Calculated properties

## GdGa2 in P6/mmm
PET-OMat-S (machine-learned potential) results
conventional cell volume: 64.89 Å³
number of formula units Z: 1

## Sc2CoGa in P4/mmm
DFT (r2SCAN) results
remark: doubtful
volume of the unit cell (4 atoms): 69.13 Å³
volume per atom: 17.28 Å³

## CrPt₆As in P4/mmm
DFT (PBEsol) results
volume of the unit cell: 119.5 Å³
number of atoms in the cell: 8

## TlB₃O₆ in C2
r²SCAN+rVV10 results
volume of the unit cell (20 atoms): 233.4 Å³
volume per atom: 11.67 Å³

## AcPuSn in I4/mmm
DFT (PBE) results
unit cell volume (12 atoms): 407.2 Å³

## Ba₂Cu₃AgO₄ in C2/m
DFT (PBEsol) results
cell volume V: 330.5 Å³
number of formula units Z: 2

## FeCoTe₂ in Imm2
DFT (PBEsol) results
volume of the unit cell: 273.7 Å³
number of atoms in the cell: 16

## SrCaAuAs in F-43m
DFT (PBEsol) results
conventional cell volume: 394.4 Å³
number of atoms in the cell: 16
volume per atom: 24.65 Å³